First-principles data

## R-3m LiRhO2(0001) on I-42d CuGaS2(101)
r²SCAN+rVV10 with HSE06 band edges results
valence band lineup (LiRhO2 measured from CuGaS2): 0.637 eV
conduction band lineup (LiRhO2 measured from CuGaS2): 1.84 eV

## Th3P4 (110) on top of InP (110)
r²SCAN+rVV10 with HSE06 band edges results
valence band lineup (Th3P4 measured from InP): 0.33 eV
conduction band lineup (Th3P4 measured from InP): -0.51 eV

## Rb2O (111) on top of MgF2 (101)
r²SCAN+rVV10 with HSE06 band edges results
valence band lineup (Rb2O measured from MgF2): 7.96 eV
conduction band lineup (Rb2O measured from MgF2): 1.08 eV

## cubic CuI (111)A on top of CsO (010)
r²SCAN+rVV10 with HSE06 band edges results
valence band lineup (CuI measured from CsO): -0.247 eV
conduction band lineup (CuI measured from CsO): -0.919 eV

## AgI (100) on top of CuInTe2 (001), coincidence cell 3
r²SCAN+rVV10 with HSE06 band edges results
remark: not checked against measurements
valence band lineup (AgI measured from CuInTe2): -0.61 eV
conduction band lineup (AgI measured from CuInTe2): 0.83 eV

## Sr4P2O (110) on top of CuInSe2 (101)
r²SCAN+rVV10 with HSE06 band edges results
valence band lineup (Sr4P2O measured from CuInSe2): 0.0140 eV
conduction band lineup (Sr4P2O measured from CuInSe2): 1.18 eV

## Pnma NaMgF3(001) on P21/c La2Si2O7(011)
r²SCAN+rVV10 with HSE06 band edges results
valence band lineup (NaMgF3 measured from La2Si2O7): -2.45 eV
conduction band lineup (NaMgF3 measured from La2Si2O7): 0.212 eV

## cubic LaAlO3 (110) on top of cubic CdSe (110)
r²SCAN+rVV10 with HSE06 band edges results
valence band lineup (LaAlO3 measured from CdSe): -1.77 eV
conduction band lineup (LaAlO3 measured from CdSe): 1.70 eV

## Ga2S3 (010) on top of CuInO2 (11-20)
r²SCAN+rVV10 with HSE06 band edges results
valence band lineup (Ga2S3 measured from CuInO2): 0.09 eV
conduction band lineup (Ga2S3 measured from CuInO2): 1.38 eV

## MnPS3 (001) on top of Al4C3 (0001)
r²SCAN+rVV10 with HSE06 band edges results
valence band lineup (MnPS3 measured from Al4C3): -1.91 eV
conduction band lineup (MnPS3 measured from Al4C3): -1.07 eV

## P4/nmm BaHCl(001) on P63/mmc MoSe2(0001)
r²SCAN+rVV10 with HSE06 band edges results
valence band lineup (BaHCl measured from MoSe2): -0.99 eV
conduction band lineup (BaHCl measured from MoSe2): 2.04 eV

## AlF3 (01-12) on top of ferroelectric orthorhombic ZrO2 (110)
r²SCAN+rVV10 with HSE06 band edges results
valence band lineup (AlF3 measured from ZrO2): -4.58 eV
conduction band lineup (AlF3 measured from ZrO2): 0.663 eV

## AlGaAs2 (001) [zincblende (100)] on top of AlAs (100), coincidence cell 2
r²SCAN+rVV10 with HSE06 band edges results
remark: not checked against measurements
valence band lineup (AlGaAs2 measured from AlAs): 0.31 eV
conduction band lineup (AlGaAs2 measured from AlAs): 0.08 eV

## Ga2AsP (001) [zincblende (100)] on top of La4Ti3O12 (10-14)
r²SCAN+rVV10 with HSE06 band edges results
valence band lineup (Ga2AsP measured from La4Ti3O12): 2.71 eV
conduction band lineup (Ga2AsP measured from La4Ti3O12): -0.02 eV

## ZnSnAs2 (101) on top of WSe2 (0001)
r²SCAN+rVV10 with HSE06 band edges results
valence band lineup (ZnSnAs2 measured from WSe2): 0.200 eV
conduction band lineup (ZnSnAs2 measured from WSe2): -0.572 eV

## InN (11-20) on top of ZnSnP2 (101)
r²SCAN+rVV10 with HSE06 band edges results
valence band lineup (InN measured from ZnSnP2): -1.22 eV
conduction band lineup (InN measured from ZnSnP2): -2.25 eV

## KPrS2 (0001) on top of GeS (100)
r²SCAN+rVV10 with HSE06 band edges results
remark: 4f levels left out
valence band lineup (KPrS2 measured from GeS): 1.08 eV
conduction band lineup (KPrS2 measured from GeS): 2.46 eV

## Nb2O5 (100) on top of AlGaN2 (100) [wurtzite (11-20)]
r²SCAN+rVV10 with HSE06 band edges results
valence band lineup (Nb2O5 measured from AlGaN2): -1.08 eV
conduction band lineup (Nb2O5 measured from AlGaN2): -1.37 eV

## P21/m TiS3(001) on Pm-3m SrZrO3(110)
r²SCAN+rVV10 with HSE06 band edges results
valence band lineup (TiS3 measured from SrZrO3): 1.02 eV
conduction band lineup (TiS3 measured from SrZrO3): -2.75 eV

## Er2O2Se (0001) on top of Ba2ZnAs2 (110)
r²SCAN+rVV10 with HSE06 band edges results
remark: 4f levels left out
valence band lineup (Er2O2Se measured from Ba2ZnAs2): -1.54 eV
conduction band lineup (Er2O2Se measured from Ba2ZnAs2): 0.318 eV

## Bi2O3 (010) on top of Bi2GeTe4 (0001), coincidence cell 2
r²SCAN+rVV10 with HSE06 band edges results
valence band lineup (Bi2O3 measured from Bi2GeTe4): -0.777 eV
conduction band lineup (Bi2O3 measured from Bi2GeTe4): 1.94 eV

## R-3c Ga2O3(0001) on R-3m Ca2PI(0001)
r²SCAN+rVV10 with HSE06 band edges results
valence band lineup (Ga2O3 measured from Ca2PI): -1.53 eV
conduction band lineup (Ga2O3 measured from Ca2PI): 0.777 eV

## P-4m2 CdZnTe2(100) [zincblende (110)] on Fm-3m LaP(100)
r²SCAN+rVV10 with HSE06 band edges results
valence band lineup (CdZnTe2 measured from LaP): 0.00 eV
conduction band lineup (CdZnTe2 measured from LaP): 1.45 eV

## GaP (100) on top of cubic ZnS (100), coincidence cell 2
r²SCAN+rVV10 with HSE06 band edges results
valence band lineup (GaP measured from ZnS): 0.73 eV
experimental value: the interface of ZnS with GaP: valence band offset = 0.83 eV (GaP's edge is the higher)